Q: What does r²SCAN+rVV10 give for NbS3 (P21/m)?
A: The net spin moment is 0.0 μ_B/atom.

Q: What does r²SCAN+U give for LiMgVF6 (P42nm) (remark: the magnetic order is undecided)?
A: The net spin moment is 0.2 μ_B/atom.

Task: estimate the DFT (r2SCAN) result for CsH2O9P3 (P1).
Answer: net spin moment 0.0 μ_B/atom

Q: What does r²SCAN+D4 give for BiLuO2Te (Cmcm)?
A: The net spin moment is 0.0 μ_B/atom.

Q: What does r²SCAN+D4 give for GeTe (Pnma)?
A: The net spin moment is 0.0 μ_B/atom.

Q: What does DFT (PBE) give for RbAlF4 (I-42m)?
A: The net spin moment is 0.0 μ_B/atom.

Q: What does r²SCAN+rVV10 give for AtF2ISr2 (P4mm)?
A: The net spin moment is 0.0 μ_B/atom.

Task: estimate the DFT (r2SCAN) result for F6Fe3LiO2 (P21/c).
Answer: net spin moment 0.0 μ_B/atom

Q: What does DFT (r2SCAN) give for chalcopyrite As2SiZn?
A: The net spin moment is 0.0 μ_B/atom.

Task: estimate the r²SCAN+D4 result for Te2W (Pnma).
Answer: net spin moment 0.0 μ_B/atom

Task: estimate the DFT (r2SCAN) result for GaPd2 (Pnma).
Answer: net spin moment 0.0 μ_B/atom

Task: estimate the DFT (r2SCAN) result for Zn2SiS4 (I-42m).
Answer: net spin moment 0.0 μ_B/atom

Task: estimate the DFT (PBE) result for Co2P (Fm-3m) (using the Ir2P cell parameters).
Answer: net spin moment 0.0 μ_B/atom

Task: estimate the DFT (r2SCAN) result for AlBaHSi (P3m1).
Answer: net spin moment 0.0 μ_B/atom

Task: estimate the DFT (PBEsol) result for Cu2SeTe (P4mm).
Answer: net spin moment 0.0 μ_B/atom

Q: What does r²SCAN+rVV10 give for Ca2Cl2O (P-3m1)?
A: The net spin moment is 0.0 μ_B/atom.

Task: estimate the r²SCAN+U result for Sr2NdFeO5 (Ima2) (remark: 4f moments left out).
Answer: net spin moment 0.0 μ_B/atom

Task: estimate the DFT (r2SCAN) result for AuCu3-type In3Yb.
Answer: net spin moment 0.0 μ_B/atom

Task: estimate the r²SCAN+rVV10 result for GeMo12Se36W6 (P-3m1) (remark: the magnetic order is undecided).
Answer: net spin moment 0.0 μ_B/atom

Q: What does DFT (r2SCAN) give for Ca2Ge3Zn (P6/mmm)?
A: The net spin moment is 0.0 μ_B/atom.

Q: What does DFT (r2SCAN) give for HgPb3 (Pm-3m)?
A: The net spin moment is 0.0 μ_B/atom.

Task: estimate the DFT (r2SCAN) result for B3MoSc (I41/amd).
Answer: net spin moment 0.0 μ_B/atom

Q: What does DFT (PBEsol) give for LaPtSi3 (I4mm)?
A: The net spin moment is 0.0 μ_B/atom.

Task: estimate the HSE06+D3 result for I2Sn2Te (R-3m).
Answer: net spin moment 0.0 μ_B/atom